Calculated properties

r²SCAN+SOC run on Zn3TeSe2 (Cc), electrons finished: thermopower S with 1e+18 carriers/cm³ at 600 K = -318 uV/K, thermopower S with 1e+19 carriers/cm³ at 600 K = -142 uV/K, thermopower S with 1e+20 carriers/cm³ at 600 K = -44 uV/K
r2SCAN meta-GGA run on Ti6Rh5Pd (Immm, No. 71) finished: 3d-projected electron count per Ti site in the occupied bands = 2.8, mean energy of the filled titanium 3d states measured from the Fermi level = -2.37 eV, 4d-projected electron count per Rh site in the occupied bands = 8.3, mean energy of the filled rhodium 4d states measured from the Fermi level = -3.33 eV, 4d-projected electron count per Pd site in the occupied bands = 9.2, mean energy of the filled palladium 4d states measured from the Fermi level = -4.08 eV
HSE06 hybrid DFT run on hafnium zirconate (Pc, No. 7), lanthanum substituting for zirconium, an ordered alloy finished: net magnetic moment of the defect with charge 0 = 1 μ_B, net magnetic moment of the defect with charge -1 = 0 μ_B
r2SCAN meta-GGA run on Na3Ca3InP4 (P63mc) finished: energy offset between the first and second valence bands = 0.18 eV
GGA-PBEsol run on Fe2CoIr6 (P-31m, No. 162), +4.5% biaxial strain in the (0001) plane finished: cell volume per atom = 14.0 Å^3/atom
r2SCAN meta-GGA run on LaNi4Au8 (I4/mmm) finished: 5d-projected electron count per Au site in the occupied bands = 9.7, mean energy of the filled gold 5d states measured from the Fermi level = -4.58 eV
r2SCAN meta-GGA run on CaAgTl (P-6m2, No. 187) finished: R(450 nm) = 67 %, R(550 nm) = 63 %, R(633 nm) = 53 %, R(650 nm) = 55 %
r²SCAN+rVV10 with HSE06 band edges run on 1T-SnSeS, nitrogen substituting for selenium, in the growth that favours it most finished: energy of formation for net charge 0 with the electron chemical potential at the VBM = 3.10 eV, energy of formation for net charge -1 with the electron chemical potential at the VBM = 3.97 eV